First-principles data

According to the study of doping limits (r2SCAN, against HSE06's band edges), Ta2O5 in I41/amd, #141 has a p-type doping limit relative to the valence band maximum of 1.51 eV.